First-principles data

| Compound | Space group | Theory | Result |
|---|---|---|---|
| SrSeO3 | P21/c | r2SCAN | hole Fröhlich coupling constant 10.2; mean longitudinal optical phonon energy 44 meV |
| BaSr5Te6 | C2/m, no. 12 | r²SCAN+rVV10 and r²SCAN | hole Fröhlich coupling constant 1.74; hole-polaron binding energy E_b 35 meV; hole polaron effective mass 0.86 m₀; mean longitudinal optical phonon energy 20 meV |
| scandium sesquiselenide (Sc2Se3) | Fddd, no. 70 | r2SCAN | hole Fröhlich coupling constant 0.983; hole-polaron binding energy E_b 35 meV; hole polaron effective mass 0.64 m₀; mean longitudinal optical phonon energy 35 meV |